Computed values

DFT (PBEsol) run on Ag4AuNi in P4/mmm finished: formation energy from the elements = 0.38 eV per atom
DFT (r2SCAN) run on Al3RuSc2 in R-3m finished: formation energy from the elements = -0.66 eV per atom
hybrid DFT (HSE06) run on tetragonal dizinc titanate (remark: doubtful: it includes the strain energy of another functional's geometry) finished: formation energy from the elements = -2.28 eV per atom; vs expt.: formation enthalpy -1649.8 kJ/mol (tetragonal, 298 K)
r²SCAN+rVV10 run on PaHg2Br5 in I4/mmm finished: formation energy from the elements = -1.08 eV per atom